Simulation summary

crystal  symmetry  system  method  result
LaPdMnGe2 (lanthanum palladium manganese germanide)  I-4m2  (110) biaxial strain, ε = +2%  r2SCAN  lowest optical phonon at the zone centre (negative if imaginary) 68.13 cm⁻¹
Sc3Zr3RuTe2 (scandium zirconium ruthenium telluride)  P-62m  -  r2SCAN  width of hyperbolic range 0.00 eV; mean interband ε2 from 800 to 2500 nm 38
Mg-In compound MgIn2  C2/m  -  r2SCAN  interband ε2 (3 eV) 3.9; interband ε2 (5 eV) 0.88
InGa2AlAs4  Amm2  -3% uniaxial strain along [100]  r2SCAN  lowest optical phonon at the zone centre (negative if imaginary) 47.73 cm⁻¹